Task: estimate the r2SCAN+U result for trigonal RuMnBaO6 in P312, no. 149.
Answer: manganese site moment 2.52 μ_B and ruthenium site moment -0.96 μ_B

Task: estimate the r2SCAN with independent particles and HSE06's gap, at long wavelengths result for trigonal Ac7Ca14P6NI28 in P3, no. 143 (gap: HSE06, wavelength: 589, thickness: 500).
Answer: n(0) (IPA) 2.10 and static birefringence Δn (IPA) 0.070

Task: estimate the r²SCAN result for orthorhombic Ga2Zn2Ca3 in Pbcm, no. 57.
Answer: plasma energy 1.62 eV, RMS Fermi velocity 2.56 ×10⁵ m/s, ρλ 53.0 ×10⁻¹⁶ Ω m², minimum plasma frequency 1.33 eV, maximum Drude plasma frequency 1.86 eV and product of bulk resistivity and mean free path (ρ0λ) along the optimal axis 42.7 ×10⁻¹⁶ Ω m²

Task: estimate the HSE result for Mo2Br8Cl in C2/m.
Answer: calculated Eg 0.39 eV

Q: What does r²SCAN give for tetragonal GaCu2Zr2 in P4/mbm, no. 127?
A: The real relative permittivity (n² − k²) at 633 nm is 0.13 and the imaginary part of the relative permittivity at 633 nm is 23.

Task: estimate the r2SCAN and r2SCAN+rVV10 result for monoclinic InSeF in C2/m, no. 12.
Answer: low-frequency dielectric constant 12.8

Q: What does r2SCAN+rVV10 give for monoclinic PSeS3 in P21/c, no. 14?
A: The formation energy per atom is -0.09 eV/atom.

Task: estimate the r2SCAN+SOC result for free holes in rhombohedral Bi2Te3 in R3m, no. 160 (remark: The undoped crystal's own electrons and holes change the coefficient by 10 μV/K or more up to 10¹⁸ per cm³ at 300 K, up to 10²⁰ at 600 K and up to 10²⁰ at 900 K, and the second set's often at heavier doping and lower temperature too. Those values, of which some even have their sign reversed, hang on the gap, and on giving electrons and holes the same relaxation time. r2SCAN usually makes a gap too narrow. HSE06 gives these bands a gap of 0.25 eV).
Answer: peak relaxation-time-normalized power factor at 300 K 19 ×10¹⁰ W/(m K² s), peak relaxation-time-normalized power factor at 600 K 51 ×10¹⁰ W/(m K² s) and peak relaxation-time-normalized power factor at 900 K 77 ×10¹⁰ W/(m K² s)

Task: estimate the r2SCAN+rVV10 result for P63/mmc C(0001) on R-3 CrCl3(0001) (remark: this method failed a lab check: work of separation).
Answer: separation work 0.29 J/m2

Task: estimate the r2SCAN+rVV10 result for cubic ZrMo2(110) deposited on perovskite calcium stannate (100) (remark: this method failed a lab check: work of separation).
Answer: separation work 3.85 J/m2

Task: estimate the HSE06+SOC result for CB electrons in triclinic BaInBF6 in P1, no. 1.
Answer: (S²σ/τ)_max at T = 600 K subject to abs(S) ≥ 100 μV/K 10 ×10¹⁰ W/(m K² s)

Task: estimate the HSE result for trigonal VHf3P4 in P3m1, no. 156 (remark: doubtful).
Answer: V/N 17.4 Å^3/atom

Q: What does r2SCAN+rVV10 give for the (001) surface of Mg5TeSe4 in I-4m2 (ending in half a plane of Te over Mg, from the bulk band edges)?
A: The surface electron affinity χ is 4.72 eV.

Q: What does r2SCAN+SOC give for holes in BeSnN2 in Pna21?
A: The peak relaxation-time-normalized power factor at 300 K is 11 ×10¹⁰ W/(m K² s), the peak relaxation-time-normalized power factor at 600 K is 33 ×10¹⁰ W/(m K² s) and the peak relaxation-time-normalized power factor at 900 K is 57 ×10¹⁰ W/(m K² s).

Task: estimate the HSE result for trigonal ZnLiRbF6 in P312, no. 149 (remark: without LO-TO splitting).
Answer: ω_max(Γ) 472 cm^-1

Task: estimate the r2SCAN+U result for rhombohedral Sr6YCrB6O18 in R-3, no. 148.
Answer: magnetic moment per atom 0.09 μB per atom

Task: estimate the r²SCAN result for B2CO in I-42d (at 5 GPa) (remark: without LO-TO splitting).
Answer: ω_max(Γ) 1245 cm^-1

Q: What does r2SCAN+rVV10 give for C7H4O6Ru in P21/c?
A: The H–O nearest-neighbor distance is 1.01 Å, the H–C nearest-neighbor distance is 1.08 Å, the C–O nearest-neighbor distance is 1.14 Å and the Ru–C nearest-neighbor distance is 1.93 Å.

Q: What does r²SCAN give for monoclinic PuCeLa2N4 in P2/m, no. 10?
A: The Ce–N nearest-neighbor distance is 2.47 Å, the Pu–N nearest-neighbor distance is 2.48 Å and the La–N nearest-neighbor distance is 2.66 Å.

Task: estimate the GGA-PBEsol result for orthorhombic SnAu2Ba2 in Immm, no. 71 (+3% biaxial strain in the (100) plane, other dimensions held).
Answer: lowest optical-branch frequency at the BZ center (negative for an imaginary mode) 49.42 cm^-1

Q: What does r²SCAN give for rhombohedral V3N2 in R-3c, no. 167?
A: The V/N is 9.7 Å^3/atom.

Q: What does r²SCAN give for tin indium gallium zinc oxide glass (Sn0.43In0.31Ga0.14Zn0.12O1.655) (remark: a learned potential made the glass)?
A: The static dielectric constant is 14.786.

Q: What does r²SCAN give for rhombohedral ScCuOS in R-3m, no. 166?
A: The rms thermal displacement of S atoms parallel to c at 298 K is 0.076 Å and the root mean square atomic displacement (S, ⊥ c, 298 K) is 0.084 Å.

Task: estimate the r2SCAN+rVV10 result for LaSbAs2 in Cm.
Answer: absorptive part of the interband relative permittivity at 0.5 eV 13, absorptive part of the interband relative permittivity at 0.75 eV 13, absorptive part of the interband relative permittivity at 1 eV 17, absorptive part of the interband relative permittivity at 1.25 eV 24, absorptive part of the interband relative permittivity at 1.5 eV 21 and absorptive part of the interband relative permittivity at 2 eV 19

Q: What does r²SCAN give for YPd2Ga in Pnma?
A: The one-dimensional r.m.s. amplitude of vibration of yttrium atoms at 0 K is 0.043 Å, the one-dimensional r.m.s. amplitude of vibration of palladium atoms at 0 K is 0.040 Å and the one-dimensional r.m.s. amplitude of vibration of gallium atoms at 0 K is 0.041 Å.

Task: estimate the r2SCAN+rVV10 result for monoclinic Ag2BaSiSe2S2 in C2, no. 5.
Answer: average Bader volume per Ag atom 21.5 Å3, average Bader volume per Ba atom 26.4 Å3, average Bader volume per Si atom 6.8 Å3, average Bader volume per Se atom 30.7 Å3 and average Bader volume per S atom 28.1 Å3

Q: What does r²SCAN give for SrRhCd2 in Cmcm?
A: The average Bader volume per Sr atom is 19.8 Å3, the average Bader volume per Rh atom is 24.6 Å3 and the average Bader volume per Cd atom is 25.1 Å3.

Task: estimate the r²SCAN result for A15 AuTa3 (-1% biaxial strain in the (111) plane).
Answer: a 5.205 Å, volumetric mass density 17.43 g/cm³, ⟨dNN⟩ 2.678 Å, shortest Ta–X distance (X in the first shell) 2.603 Å, distance from tantalum to the furthest atom in its first coordination sphere 3.240 Å and ε⊥ (normal to the (111) plane) 1.390 %
As measured, unstrained AuTa3 (Cr3Si type, Pm-3n) has a = 5.222 Å.

Q: What does r²SCAN give for tetragonal Al5Ag3La2 in P-4m2, no. 115?
A: The spectral width of the hyperbolic regime is 0.00 eV and the mean interband ε″ (800–2500 nm) is 43.

Q: What does r²SCAN give for Cu and In on each other's sites in BaCuIn2 in Cmcm (charge: 0)?
A: The site-exchange energy for two neighboring atoms is 0.67 eV.

Task: estimate the r²SCAN result for FeSc24Se23S24 in P1.
Answer: largest atomic magnetic moment 3.13 μ_B, saturation magnetisation μ_0M_s 0.00 T and E(lowest non-FM order) − E(FM) -3 meV per magnetic atom

Q: What does r2SCAN+rVV10 give for NaLiNbBr6 in P-31c?
A: The saturation magnetisation μ_0M_s is 0.047 T.